Within r2SCAN, Sr2AlO3F (space group P4/nmm) (at 600 K) is found to have a cubic anharmonicity of the forces at classical thermal amplitudes as a percentage of the harmonic term of 19, a 100 × τ<sub>4ph</sub>⁻¹/τ<sub>total</sub>⁻¹ for heat-carrying modes of 14 and a percentage contribution of tunneling to thermal conductivity of 15.

α-cristobalite germanium dioxide (space group P4<sub>1</sub>2<sub>1</sub>2, no. 92) (T/K = 300) was studied in r2SCAN, where its cubic anharmonicity of the forces at classical thermal amplitudes as a percentage of the harmonic term equals 15, its 100 × τ<sub>4ph</sub>⁻¹/τ<sub>total</sub>⁻¹ for heat-carrying modes equals 33 and its percentage contribution of tunneling to thermal conductivity equals 6.

Within r2SCAN+U, YCr(BO<sub>3</sub>)<sub>2</sub> (space group R-3, no. 148) (T/K = 300) is found to have a cubic anharmonicity of the forces at classical thermal amplitudes as a percentage of the harmonic term of 13, a 100 × τ<sub>4ph</sub>⁻¹/τ<sub>total</sub>⁻¹ for heat-carrying modes of 4 and a percentage contribution of tunneling to thermal conductivity of 3.

Within r2SCAN, cubic K<sub>2</sub>LiAlF<sub>6</sub> (space group Fm-3m, no. 225) (T/K = 300) is found to have a cubic anharmonicity of the forces at classical thermal amplitudes as a percentage of the harmonic term of 19, a 100 × τ<sub>4ph</sub>⁻¹/τ<sub>total</sub>⁻¹ for heat-carrying modes of 17 and a percentage contribution of tunneling to thermal conductivity of 17.

Within r2SCAN, AgZnAsS3 (space group Cc) (at 300 K) is found to have a cubic anharmonicity of the forces at classical thermal amplitudes as a percentage of the harmonic term of 20, a 100 × τ<sub>4ph</sub>⁻¹/τ<sub>total</sub>⁻¹ for heat-carrying modes of 29 and a percentage contribution of tunneling to thermal conductivity of 23.

Within r2SCAN+rVV10, VSb<sub>3</sub>Se<sub>8</sub> (space group R-3m, no. 166) (T/K = 600) is found to have a cubic anharmonicity of the forces at classical thermal amplitudes as a percentage of the harmonic term of 25, a 100 × τ<sub>4ph</sub>⁻¹/τ<sub>total</sub>⁻¹ for heat-carrying modes of 10 and a percentage contribution of tunneling to thermal conductivity of 5.

BiFe(BO<sub>3</sub>)<sub>2</sub> (space group R-3, no. 148) (T/K = 600) was studied in r2SCAN+U, where its cubic anharmonicity of the forces at classical thermal amplitudes as a percentage of the harmonic term equals 20, its 100 × τ<sub>4ph</sub>⁻¹/τ<sub>total</sub>⁻¹ for heat-carrying modes equals 15 and its percentage contribution of tunneling to thermal conductivity equals 25.

Ba<sub>6</sub>Te<sub>5</sub>Se (space group C2/m, no. 12) (T/K = 300) was studied in r2SCAN+rVV10, where its cubic anharmonicity of the forces at classical thermal amplitudes as a percentage of the harmonic term equals 20 and its 100 × τ<sub>4ph</sub>⁻¹/τ<sub>total</sub>⁻¹ for heat-carrying modes equals 14.

Within r2SCAN, Sr2ZnWO6 (space group P21/c) (at 600 K) is found to have a cubic anharmonicity of the forces at classical thermal amplitudes as a percentage of the harmonic term of 21, a 100 × τ<sub>4ph</sub>⁻¹/τ<sub>total</sub>⁻¹ for heat-carrying modes of 20 and a percentage contribution of tunneling to thermal conductivity of 43.

LaTi(PO4)2 (space group C2) (at 300 K) was studied in r2SCAN+U, where its cubic anharmonicity of the forces at classical thermal amplitudes as a percentage of the harmonic term equals 13, its 100 × τ<sub>4ph</sub>⁻¹/τ<sub>total</sub>⁻¹ for heat-carrying modes equals 10 and its percentage contribution of tunneling to thermal conductivity equals 11.

Within r2SCAN, KLiS (space group P4/nmm) (at 600 K) is found to have a cubic anharmonicity of the forces at classical thermal amplitudes as a percentage of the harmonic term of 29, a 100 × τ<sub>4ph</sub>⁻¹/τ<sub>total</sub>⁻¹ for heat-carrying modes of 16 and a percentage contribution of tunneling to thermal conductivity of 12.

Within r2SCAN+rVV10, beta-hafnium nitride chloride (T/K = 600) is found to have a cubic anharmonicity of the forces at classical thermal amplitudes as a percentage of the harmonic term of 17, a 100 × τ<sub>4ph</sub>⁻¹/τ<sub>total</sub>⁻¹ for heat-carrying modes of 10 and a percentage contribution of tunneling to thermal conductivity of 2.